r2SCAN+rVV10 gives ScPdGe (scandium palladium germanide) [P-62m] a unit cell volume (9 atoms) of 152.3 Å³ and a volume per atom of 16.92 Å³.

DFT (r2SCAN) predicts that Ba4Zr3TiO12 [P4/mmm] has a unit cell volume of 287.4 Å³, a number of formula units Z of 1 and a volume per atom of 14.37 Å³.

HSEsol predicts that Cu3PS4 [I-42m] has a unit cell volume (Z = 2) of 271.0 Å³.

DFT (r2SCAN) predicts that TiPtSi (titanium platinum silicide) [Pnma] has a unit cell volume (Z = 4) of 177.0 Å³ and a volume per atom of 14.75 Å³.

DFT (r2SCAN) gives CuNb2O6 (copper niobium oxide) [Immm] a unit cell volume (Z = 4) of 425.9 Å³ and a volume per atom of 11.83 Å³.

HISS+SOC gives YIrAl4Si2 (yttrium iridium aluminum silicide) [P4/mmm] a unit cell volume of 140.0 Å³ and a number of atoms in the cell of 8.

DFT (r2SCAN) gives ordered Ge2.5Si2.5C2 [R3m] a unit cell volume (hexagonal axes) of 642.2 Å³ and a number of atoms in the cell of 42.

PET-OMAD-S+D3(BJ) (machine-learned potential) gives AlGa3B4N4Sb4 [P-6m2] a unit cell volume of 256.1 Å³ and a number of formula units Z of 1.

DFT-LDA gives Mg6LaSc [P4/mmm] a unit cell volume of 184.3 Å³ and a number of formula units Z of 1.

rigid-ion Morse (force field) predicts that ilmenite-type ZnTiO3 [R-3] has a unit cell volume (hexagonal axes) of 310.7 Å³, a number of formula units Z of 6 and a volume per atom of 10.36 Å³.

DFT (r2SCAN) predicts that PbAs2O6 [P63/mcm] has a unit cell volume of 228.8 Å³ and a number of formula units Z of 2.

DFT (r2SCAN) gives ZnGa7 [Pm] a unit cell volume of 150.9 Å³ and a number of formula units Z of 1.

PBE+D3 predicts that MgZnO2 (magnesium zinc oxide) [P4/mmm] has a unit cell volume of 38.85 Å³ and a number of formula units Z of 1.

PET-OMAD-S (machine-learned potential) predicts that TaTiSi4 (tantalum titanium silicide) [C2/m] has a unit cell volume (12 atoms) of 169.6 Å³.

N12 predicts that Hf2Ni3Si4 [P-3m1] has a unit cell volume of 133.6 Å³, a number of atoms in the cell of 9 and a volume per atom of 14.85 Å³.

rMS-RPBEl predicts that Ca2AlC4 (calcium aluminum carbide) [I4/mmm] has a unit cell volume (Z = 2) of 206.4 Å³.

DFT (r2SCAN) gives MoRe3 [P63/mmc] a unit cell volume of 119.7 Å³ and a number of atoms in the cell of 8.

rev-vdW-DF2 predicts that SnCdO2 (tin cadmium oxide) [Cm] has a unit cell volume (Z = 4) of 249.8 Å³ and a volume per atom of 15.61 Å³.

r2SCAN+rVV10 predicts that Cs10O3I4 [I4/mmm] has a unit cell volume (Z = 2) of 1409 Å³.

DFT (r2SCAN) predicts that Cd3Zn2S3Te2 [I-4m2] has a unit cell volume of 530.6 Å³, a number of formula units Z of 2 and a volume per atom of 26.53 Å³.

MACE-MPA-0 (machine-learned potential) gives Al2AsP [P-4m2] a unit cell volume of 87.77 Å³ and a number of formula units Z of 1.

MACE-MPA-0 (machine-learned potential) gives ZrTa3Nb4N8 [P3m1] a unit cell volume of 175.3 Å³, a number of formula units Z of 1 and a volume per atom of 10.96 Å³.

r2SCAN+rVV10 gives Mo2Cl3F3 [Cmcm] a unit cell volume of 623.4 Å³ and a number of atoms in the cell of 32.

DFT (PBE) gives LaRu2Ge2 (lanthanum ruthenium germanide) [I4/mmm] a unit cell volume of 192.7 Å³ and a number of formula units Z of 2.